Computed values

We ran r2SCAN meta-GGA on L12 LuAl₃ (Pm3̄m, no. 221) and found that its mass per unit volume is 5.91 g/cm^3, its energy relative to the most stable decomposition products is -42 meV per atom, its E_coh is 4.23 eV/atom and its density of states at the Fermi level is 0.28 per eV per atom.
We ran PET-OMAD-S (machine-learned potential) on ScAlN2 (R-3m) and found that its G_Hill is 147.5 GPa, its polycrystalline Young's modulus (Hill) is 363.3 GPa, its elastic modulus C11 is 449.0 GPa, its elastic modulus C12 is 127.2 GPa, its elastic modulus C13 is 97.33 GPa and its elastic modulus C33 is 488.4 GPa.